First-principles data

Q: What does PBEsol give for rocksalt SrSe (-1.5% biaxial strain in the (001) plane)?
A: The theoretical density is 4.756 g cm⁻³, the mean nearest-neighbour distance is 3.055 Å, the shortest Sr–neighbor distance in the first coordination shell is 3.055 Å, the longest center-to-vertex distance in the Sr coordination polyhedron is 3.115 Å and the strain perpendicular to the (001) plane is 0.419 %.
As measured, unstrained SrSe (Fm-3m) has a density of 4.54 g/cm³.

Q: What does r2SCAN give for Na2ZrF6 (Fddd, no. 70)?
A: The theoretical density is 3.39 g cm⁻³, the formation energy ΔEcp relative to the most competing phases is 33 meV atom⁻¹ and the energy of cohesion is 5.07 eV atom⁻¹.

Task: estimate the r2SCAN result for Fe9Ge3O16 (R3m, no. 160).
Answer: theoretical density 5.55 g cm⁻³, energy of cohesion 5.12 eV atom⁻¹ and DOS at EF 0.408 per eV per atom

Q: What does r2SCAN+rVV10 give for Sr2MgAs2 (Cmc21)?
A: The theoretical density is 4.07 g cm⁻³, the formation energy ΔEcp relative to the most competing phases is -22 meV atom⁻¹ and the energy of cohesion is 3.65 eV atom⁻¹.

Task: estimate the r2SCAN result for Sr4Co2Ti2O11 (I4/mmm, no. 139).
Answer: theoretical density 5.40 g cm⁻³ and energy of cohesion 5.77 eV atom⁻¹

Q: What does r2SCAN give for RbKO (Pnma, no. 62)?
A: The theoretical density is 3.66 g cm⁻³, the formation energy ΔEcp relative to the most competing phases is 7 meV atom⁻¹ and the energy of cohesion is 2.59 eV atom⁻¹.

Q: What does PBE give for AlSbO4 (Cmmm, no. 65)?
A: The theoretical density is 5.56 g cm⁻³ and the energy of cohesion is 5.13 eV atom⁻¹.

Q: What does r2SCAN+rVV10 give for Cs2KLuI6 (Fm-3m, no. 225)?
A: The theoretical density is 4.31 g cm⁻³, the formation energy ΔEcp relative to the most competing phases is 39 meV atom⁻¹ and the energy of cohesion is 3.24 eV atom⁻¹.